- Hf2YCaN4 (Imma, no. 74): r2SCAN lowest of the three principal plasma energies 4.69 eV, plasma frequency anisotropy ωp,mid/ωp,max along the principal axes 0.99, fraction of incident solar radiation absorbed by a flat surface 50 %, daylight transmittance at a film thickness of 10 nm 94 %, plasmonic figure of merit −ε′/ε″ at 633 nm 0.00, reflectance at 633 nm 2 %
- alpha-V2Mg2O7, O interstitial: r²SCAN with HSE06 band edges 0–0 transition energy for hole capture starting from charge state -2 2.74 eV, relaxation energy E_rel (hole capture, initial charge -2) 1.18 eV, avg. phonon energy (h⁺ capture at q = -2) 38 meV, S (Huang–Rhys, lower bound) for h⁺ capture at q = -2 30.6, crossing-point barrier for nonradiative multiphonon hole capture by the center in charge state -2 0.52 eV, PL peak position for radiative hole capture by the -2 charge state 1.56 eV
- C9H8ClCoN3O3 (Cc): r²SCAN+rVV10 average volume per atom 10.9 Å³/atom
- RuAlSr2O6 (Fm-3m, no. 225): HSE06 calculated direct band gap 2.10 eV
- Zn7Cu2Y3 (R-3m, no. 166): r2SCAN reflectance trough wavelength 430 nm, reflectance at the local minimum of the reflection spectrum 31 %
- C16H14F3N3O3 (P-1, no. 2): r²SCAN+rVV10 distance to the convex hull 257 meV atom⁻¹, atomisation energy per atom 5.04 eV per atom, calculated density 1.77 g/cm^3
- Zr5CBi3 (P6_3/mcm, no. 193): r2SCAN elastic constant C11 172 GPa, elastic constant C12 74.7 GPa, elastic constant C13 63.7 GPa, elastic constant C33 193 GPa, elastic constant C44 41.3 GPa
- Cd4GeSTe4 (I4mm, no. 107): r2SCAN ΔEf -0.38 eV per atom
- TiO2(101) [P4_2/mnm] on ZnSiO3(100): r²SCAN+rVV10 separation work 1.38 J/m², shortest interatomic distance across the interface 1.92 angstrom, interface dipole potential step ΔV 1.48 eV
- K3Se2S (P-62m, no. 189): r²SCAN+rVV10 in-plane (ab) hole effective mass 3.5 m_e, c-axis hole effective mass 0.95 m_e
- AlMg2CuSe4 (I-42m, no. 121): HSE06 calculated direct band gap 2.71 eV, bandgap calculated with spin–orbit coupling (SOC) 2.67 eV, calculated density 3.91 g/cm^3, E_hull (compound itself excluded from the hull) 14 meV atom⁻¹
- GaAs(110)/AlAs(110) heterointerface: r²SCAN+rVV10 with HSE06 band edges (remark: this method missed its lab check) conduction band step from AlAs to GaAs -0.03 eV [expt.: the interface of GaAs with AlAs: conduction band offset = 0.29 eV (AlAs's edge is the higher, 300 K)]